Simulation summary

PBEsol+DMFT gives the (001) face of cubic Co₄InO₈ (space group F4̄3m) (slab thickness = 8.1 Å) a γel of 47.80 mJ/(mol K²).

PBEsol+DMFT gives trigonal NbWSiC₃ (space group P3m1) (-1.6% (101̄0) biaxial strain) a γel of 6.462 mJ/(mol K²).

PBEsol+DMFT gives cubic Co₃Si (space group Pm3̄m) (-0.75% (111) biaxial strain) a γel of 30.472 mJ/(mol K²).

PBEsol+DMFT gives the (100) face of tetragonal CaCoSb₂ (space group P4/nmm) (slab thickness = 8.5 Å) a γel of 8.532 mJ/(mol K²).